Simulation summary

At the r²SCAN level, NaCa₂PuF₈ (space group No. 139) shows a site-resolved magnetic moment (Pu) of 4.45 μ_B.